Computed values

orthorhombic Y$_{2}$TaReB$_{8}$ (No. 26) was studied in r2SCAN with the gap of HSE06, with independent particles, where its Im(ñ) of the film at 365 nm equals 2.43 and its optical constant n of the film at a wavelength of 365 nm equals 3.14. Within r2SCAN, with independent particles, MgRh3O6 (P2/m) is found to have an Im(ñ) of the film at 365 nm of 1.62 and an optical constant n of the film at a wavelength of 365 nm of 2.97. Within r2SCAN, with independent particles, hexagonal FeNb$_{3}$Se$_{6}$ (No. 182) is found to have an Im(ñ) of the film at 365 nm of 1.66 and an optical constant n of the film at a wavelength of 365 nm of 2.87. orthorhombic LaPd$_{7}$Cu$_{5}$ (No. 44) was studied in r2SCAN, with independent particles, where its Im(ñ) of the film at 365 nm equals 2.99 and its optical constant n of the film at a wavelength of 365 nm equals 2.22. Ti3Mn (Immm) was studied in r2SCAN+rVV10, with independent particles, where its Im(ñ) of the film at 365 nm equals 3.43 and its optical constant n of the film at a wavelength of 365 nm equals 2.93. 1T-vanadium diselenide was studied in r2SCAN+rVV10, with independent particles, where its Im(ñ) of the film at 365 nm equals 1.83 and its optical constant n of the film at a wavelength of 365 nm equals 3.07. Within r2SCAN+rVV10, with independent particles, hexagonal La$_{4}$Pt$_{3}$Te (No. 194) is found to have an Im(ñ) of the film at 365 nm of 2.13 and an optical constant n of the film at a wavelength of 365 nm of 3.42.